First-principles data

[r2SCAN+U] thallium manganese osmium oxide (TlMn2OsO8) in Cmmm, orthorhombic: E_above_hull = 121 meV per atom, density of states at the Fermi level = 0.24 per eV per atom, Sommerfeld constant without mass enhancement = 6.8 mJ/(mol K²), ρ = 7.88 g/cm3, DFT+SOC formation energy = -1.381 eV/atom
[r²SCAN] intermetallic La2Ag3Ga in Imm2, orthorhombic: E_above_hull = 83 meV per atom, crystal binding energy relative to isolated atoms = 3.57 eV/atom, density of states at the Fermi level = 0.66 per eV per atom, Sommerfeld constant without mass enhancement = 9.36 mJ/(mol K²), ρ = 7.33 g/cm3
[PBEsol+DMFT] Ca2ZnRu2 in C2/m: γ = 5.740 mJ/(mol K²)
[r²SCAN] intermetallic Nd5Tl3 in I4/mcm, tetragonal: E_above_hull = 0.0 meV per atom, density of states at the Fermi level = 0.65 per eV per atom, Sommerfeld constant without mass enhancement = 12.16 mJ/(mol K²), ρ = 8.89 g/cm3, μ_net without 4f moments = 0.51 μB per formula unit, DFT+SOC formation energy = -0.492 eV/atom
[PBEsol+DMFT] magnesium nickel platinum sulfide (Mg4NiPtS8) in C2/m, monoclinic: γ = 9.52 mJ/(mol K²)
[PBEsol+DMFT] niobium phosphide (Nb4P5) in I4/m, tetragonal, -1% biaxial strain in the (001) plane: γ = 13.644 mJ/(mol K²)
[r²SCAN] BaPdZnGa in R3m: E_above_hull = 40 meV per atom, crystal binding energy relative to isolated atoms = 3.16 eV/atom, density of states at the Fermi level = 0.46 per eV per atom, Sommerfeld constant without mass enhancement = 4.36 mJ/(mol K²), ρ = 6.40 g/cm3
[r²SCAN] scandium nickel germanide (Sc9Ni5Ge8) in Immm, orthorhombic: heat capacity at constant volume (50 K) = 119 J/(mol K), heat capacity at constant volume (100 K) = 319 J/(mol K), heat capacity at constant volume (200 K) = 471 J/(mol K), heat capacity at constant volume (298 K) = 510 J/(mol K), heat capacity at constant volume (600 K) = 539 J/(mol K), heat capacity at constant volume (1000 K) = 546 J/(mol K)
[r2SCAN+rVV10] Ge5Te6 in R-3m, rhombohedral: heat capacity at constant volume (50 K) = 143 J/(mol K), heat capacity at constant volume (100 K) = 226 J/(mol K), heat capacity at constant volume (200 K) = 261 J/(mol K), heat capacity at constant volume (298 K) = 268 J/(mol K), heat capacity at constant volume (600 K) = 273 J/(mol K), heat capacity at constant volume (1000 K) = 274 J/(mol K)
[r2SCAN+rVV10] a-SiO2-SrO (40 mol% SrO, balance SiO2) (remark: a learned potential made the glass): S_vib(300 K) = 2.24 k_B per atom, E_ZPE = 85.9 meV per atom
[r2SCAN, harmonic, at constant volume] vanadium tungsten germanide (V8WGe) in P2/m, monoclinic: isochoric heat capacity at 298 K from r2SCAN harmonic lattice dynamics = 228 J/(mol K)
[PBEsol+DMFT] zirconium vanadium carbide (ZrV3C4) in Pm-3m, cubic: γ = 11.960 mJ/(mol K²)
[r²SCAN] Ho6Zn23 in Fm-3m: E_above_hull = 17 meV per atom, density of states at the Fermi level = 0.30 per eV per atom, Sommerfeld constant without mass enhancement = 20.6 mJ/(mol K²), ρ = 8.48 g/cm3
[r²SCAN] calcium gold antimonide (Ca5Au2Sb) in I4/mcm, tetragonal: E_above_hull = 27 meV per atom, crystal binding energy relative to isolated atoms = 3.32 eV/atom, density of states at the Fermi level = 0.48 per eV per atom, Sommerfeld constant without mass enhancement = 9.12 mJ/(mol K²), ρ = 5.15 g/cm3, DFT+SOC formation energy = -0.858 eV/atom
[r²SCAN] platinum germanide (Pt19Ge12) in C2, monoclinic: E_above_hull = 105 meV per atom, crystal binding energy relative to isolated atoms = 5.32 eV/atom, density of states at the Fermi level = 0.30 per eV per atom, Sommerfeld constant without mass enhancement = 21.7 mJ/(mol K²), ρ = 14.75 g/cm3, DFT+SOC formation energy = -0.294 eV/atom
[r²SCAN] barium nickel palladium arsenide (BaNiPdAs2) in I-4m2, tetragonal: E_above_hull = 57 meV per atom, crystal binding energy relative to isolated atoms = 4.05 eV/atom, density of states at the Fermi level = 0.69 per eV per atom, Sommerfeld constant without mass enhancement = 8.10 mJ/(mol K²), ρ = 7.00 g/cm3
[r²SCAN] cerium chromium nitride (Ce3Cr2N6) in I4/mmm, tetragonal: E_above_hull = 0.0 meV per atom, crystal binding energy relative to isolated atoms = 5.67 eV/atom, density of states at the Fermi level = 0.63 per eV per atom, Sommerfeld constant without mass enhancement = 16.2 mJ/(mol K²), ρ = 7.33 g/cm3
[harmonic phonons (r2SCAN+U, with PBEsol+U's Born charges)] titanium(II) oxide (TiO) in I4/mmm, tetragonal: wavenumber of the largest imaginary mode at the r²SCAN+U level (written as negative, 0 if absent) = 0 cm-1, maximum phonon frequency (r2SCAN+U) = 585 cm-1, average phonon frequency (r2SCAN+U) = 315 cm-1, ω_upper/ω_lower of the lowest-lying phonon gap (r2SCAN+U, 1 if none) = 1.15, E_ZPE (r²SCAN+U) = 58.7 meV per atom, vibrational entropy at 298 K (r2SCAN+U) = 39.6 J/(mol K) [observed: TiO (phase not stated): standard entropy 34.77 J/(mol K) (298 K)]
[r²SCAN] intermetallic Co3IrGa4 in I4/mmm, tetragonal: E_above_hull = 33 meV per atom, crystal binding energy relative to isolated atoms = 4.33 eV/atom, density of states at the Fermi level = 0.28 per eV per atom, Sommerfeld constant without mass enhancement = 5.20 mJ/(mol K²), ρ = 10.9 g/cm3, DFT+SOC formation energy = -0.243 eV/atom
[r²SCAN] intermetallic Pd6Al in R-3m, rhombohedral: E_above_hull = 78 meV per atom, crystal binding energy relative to isolated atoms = 4.35 eV/atom, density of states at the Fermi level = 0.82 per eV per atom, Sommerfeld constant without mass enhancement = 13.44 mJ/(mol K²), ρ = 10.66 g/cm3
[r²SCAN] hafnium zirconium nickel antimonide (HfZr2Ni4Sb4) in I-42m, tetragonal: heat capacity at constant volume (50 K) = 68 J/(mol K), heat capacity at constant volume (100 K) = 170 J/(mol K), heat capacity at constant volume (200 K) = 240 J/(mol K), heat capacity at constant volume (298 K) = 258 J/(mol K), heat capacity at constant volume (600 K) = 271 J/(mol K), heat capacity at constant volume (1000 K) = 273 J/(mol K)
[harmonic phonons in HSE06 (as a correction to r2SCAN's)] AsAuO4 in C2/c, monoclinic: upper edge divided by lower edge of the lowest-frequency gap in the HSE06 phonon spectrum (set to 1 without a gap) = 1.24, E_ZPE from HSE06 phonons = 77.1 meV per atom, S_vib (298 K, HSE06) = 121.2 J/(mol K), HSE06 harmonic constant-volume heat capacity CV at 298 K = 105.6 J/(mol K)
[r2SCAN+U] SrCrSi4O10 in P4/ncc: heat capacity at constant volume (50 K) = 46 J/(mol K), heat capacity at constant volume (100 K) = 107 J/(mol K), heat capacity at constant volume (200 K) = 200 J/(mol K), heat capacity at constant volume (298 K) = 259 J/(mol K), heat capacity at constant volume (600 K) = 344 J/(mol K), heat capacity at constant volume (1000 K) = 376 J/(mol K)
[r2SCAN+rVV10] AsIn3Te3 in Cm, monoclinic: entropy of lattice vibrations at 50 K = 66.5 J/(mol K), entropy of lattice vibrations at 100 K = 143.5 J/(mol K), entropy of lattice vibrations at 200 K = 247.8 J/(mol K), entropy of lattice vibrations at 298 K = 314.3 J/(mol K), entropy of lattice vibrations at 600 K = 434.0 J/(mol K), entropy of lattice vibrations at 1000 K = 522.9 J/(mol K)
[PBEsol+DMFT] intermetallic Rh2CoAl4 in P4/mmm, tetragonal: γ = 9.303 mJ/(mol K²)
[r2SCAN+U] barium manganese oxide (Ba2MnO4) in I4/mmm, tetragonal: heat capacity at constant volume (50 K) = 28.0 J/(mol K), heat capacity at constant volume (100 K) = 70.7 J/(mol K), heat capacity at constant volume (200 K) = 124.6 J/(mol K), heat capacity at constant volume (298 K) = 147.0 J/(mol K), heat capacity at constant volume (600 K) = 166.6 J/(mol K), heat capacity at constant volume (1000 K) = 171.5 J/(mol K)
[r²SCAN] zirconium ruthenium boride (Zr3Ru5B2) in P4/mbm, tetragonal: E_above_hull = 0.0 meV per atom, crystal binding energy relative to isolated atoms = 6.77 eV/atom, density of states at the Fermi level = 0.52 per eV per atom, Sommerfeld constant without mass enhancement = 12.4 mJ/(mol K²), ρ = 9.42 g/cm3
[r²SCAN] intermetallic CuAuSn2 in P-3m1, trigonal: E_above_hull = 0.0 meV per atom, crystal binding energy relative to isolated atoms = 3.54 eV/atom, density of states at the Fermi level = 0.32 per eV per atom, Sommerfeld constant without mass enhancement = 3.00 mJ/(mol K²), ρ = 10 g/cm3, DFT+SOC formation energy = -0.086 eV/atom
[r²SCAN] amorphous Zr55Al27Ni18 (remark: a learned potential made the glass): density of states at the Fermi level = 0.81 per eV per atom, bare Sommerfeld coefficient = 2.3 ×10⁻⁴ k_B/K per atom
[r²SCAN] intermetallic Ti3FePt12 in P4/mmm, tetragonal: E_above_hull = 0.0 meV per atom, crystal binding energy relative to isolated atoms = 6.21 eV/atom, density of states at the Fermi level = 0.34 per eV per atom, Sommerfeld constant without mass enhancement = 12.8 mJ/(mol K²), ρ = 17.62 g/cm3, DFT+SOC formation energy = -0.759 eV/atom
[r²SCAN] praseodymium zirconate pyrochlore (Pr2Zr2O7): heat capacity at constant volume (50 K) = 41 J/(mol K), heat capacity at constant volume (100 K) = 100 J/(mol K), heat capacity at constant volume (200 K) = 180 J/(mol K), heat capacity at constant volume (298 K) = 220 J/(mol K), heat capacity at constant volume (600 K) = 258 J/(mol K), heat capacity at constant volume (1000 K) = 268 J/(mol K)
[r²SCAN] Hf6Rh5Ir in Immm: E_above_hull = 74 meV per atom, crystal binding energy relative to isolated atoms = 6.94 eV/atom, density of states at the Fermi level = 0.73 per eV per atom, Sommerfeld constant without mass enhancement = 20.5 mJ/(mol K²), ρ = 14.23 g/cm3, DFT+SOC formation energy = -0.906 eV/atom